{"formula": "Rb3SbSeZn", "sg": "R3m", "xc": "r2SCAN", "conventional cell volume (hexagonal axes, 18 atoms) [Å³]": 777.8, "volume per atom [Å³]": 43.21}
{"formula": "KYO2", "sg": "P63/mmc", "xc": "PET-OMat-S (machine-learned potential)", "cell volume [Å³]": 131.1, "number of atoms in the cell": 8}
{"formula": "Li3Fe3PdO8", "sg": "R-3m", "xc": "r2SCAN", "unit cell volume (hexagonal axes) [Å³]": 440.9, "number of formula units Z": 3}
{"formula": "LiOH·2H2O", "sg": "P1", "xc": "r²SCAN+rVV10", "cell volume V [Å³]": 62.73, "number of formula units Z": 1}
{"formula": "RbVWBr6", "sg": "P312", "xc": "r²SCAN+U+rVV10", "conventional cell volume (Z = 1) [Å³]": 302.4}
{"formula": "O3-NaO2Sc", "sg": "R-3m", "xc": "r2SCAN", "unit cell volume (hexagonal axes, 12 atoms) [Å³]": 139.7}
{"formula": "BaRhIn2", "sg": "Cmcm", "xc": "r2SCAN", "volume of the conventional unit cell [Å³]": 418.6, "number of formula units Z": 4, "volume per atom [Å³]": 26.16}
{"formula": "rhodium silicide RhSi", "sg": "P2_1/c", "xc": "revPBE+D3", "cell volume [Å³]": 100.7, "number of formula units Z": 4}
{"formula": "ZnIn3PTe3Se", "sg": "P1", "xc": "BEEF-vdW", "unit cell volume [Å³]": 291.1, "number of atoms in the cell": 9}
{"formula": "Ge2SbScSe5", "sg": "P3m1", "xc": "rev-vdW-DF2", "volume of the unit cell (Z = 1) [Å³]": 217.2, "volume per atom [Å³]": 24.13}
{"formula": "τ-B6Co23", "xc": "r2SCAN", "cell volume V (Z = 4) [Å³]": 1112, "volume per atom [Å³]": 9.590}
{"formula": "AsIn4N3", "sg": "P-43m", "xc": "PBE", "cell volume [Å³]": 151.8, "number of atoms in the cell": 8, "volume per atom [Å³]": 18.98}
{"formula": "C2Ge2TaTi2", "sg": "P-3m1", "xc": "r2SCAN", "unit cell volume [Å³]": 94.71, "number of atoms in the cell": 7}
{"formula": "copper gold germanide Cu6Au5Ge", "sg": "Immm", "xc": "r2SCAN", "unit cell volume [Å³]": 345.1, "number of atoms in the cell": 24, "volume per atom [Å³]": 14.38}
{"formula": "Ag2Sc2NpS6", "sg": "C2/m", "xc": "r2SCAN", "volume of the conventional unit cell (22 atoms) [Å³]": 487.7}
{"formula": "GaSnSbO6", "sg": "P312", "xc": "HSE06", "unit cell volume (Z = 1) [Å³]": 98.64, "volume per atom [Å³]": 10.96}